Computed values

When Sc₈C₃N (space group R3̄m, #166) is calculated with DFT-r2SCAN, the unit cell volume (hexagonal axes) is 618.5 Å³, the number of atoms in the cell is 36 and the volume per atom is 17.18 Å³.